Simulation summary

With r²SCAN, we obtain for tetragonal Pd$_5$ZrGe (space group P4/mmm, tetragonal) a Fermi-level density of states of 0.25 per eV per atom.
Calculations on orthorhombic ZnMgLa (space group Pmma, orthorhombic) with r²SCAN yield a Fermi-level density of states of 0.72 per eV per atom.
With r²SCAN, we obtain for ScRhPdBi (space group F-43m) a Fermi-level density of states of 0.57 per eV per atom.
Calculations on rhombohedral Zn$_8$Ag$_6$Mg (space group R$\bar{3}$, rhombohedral) with r²SCAN yield a Fermi-level density of states of 0.30 per eV per atom.
With r²SCAN, we obtain for orthorhombic BiIn$_2$Pt$_3$ (space group Cmcm, orthorhombic) a Fermi-level density of states of 0.38 per eV per atom.
With r²SCAN, we obtain for tetragonal Co$_2$UGe$_2$ (space group I4/mmm, tetragonal) a Fermi-level density of states of 0.49 per eV per atom.
With r2SCAN+U, we obtain for tetragonal V$_4$LaSr$_3$O$_{12}$ (space group I4/m, tetragonal) a Fermi-level density of states of 0.078 per eV per atom.
With r2SCAN+rVV10, we obtain for rhombohedral ZnRhBa$_2$ (space group R3m, rhombohedral) a Fermi-level density of states of 0.74 per eV per atom.
With r²SCAN, we obtain for rhombohedral Pt$_2$Nd$_3$ (space group R$\bar{3}$, rhombohedral) a Fermi-level density of states of 0.90 per eV per atom.
With r²SCAN, we obtain for orthorhombic Zn$_7$Ag$_5$Ca (space group Imm2, orthorhombic) a Fermi-level density of states of 0.33 per eV per atom.
With r²SCAN, we obtain for orthorhombic SnCoS (space group Pmn2$_1$, orthorhombic) a Fermi-level density of states of 0.41 per eV per atom.
Calculations on Ce2Pt7Si4 (space group Pnma) with r²SCAN yield a Fermi-level density of states of 0.55 per eV per atom.
With r²SCAN, we obtain for monoclinic Pt$_2$RhCoLa$_8$ (space group P2/m, monoclinic) a Fermi-level density of states of 0.72 per eV per atom.
With r²SCAN, we obtain for Ca3Au8Bi (space group P3m1) a Fermi-level density of states of 0.31 per eV per atom.
With r²SCAN, we obtain for orthorhombic Pt$_3$HfSc$_2$ (space group Immm, orthorhombic) a Fermi-level density of states of 0.51 per eV per atom.
With r²SCAN, we obtain for orthorhombic Y$_3$SiS$_2$ (space group Immm, orthorhombic) a Fermi-level density of states of 0.26 per eV per atom.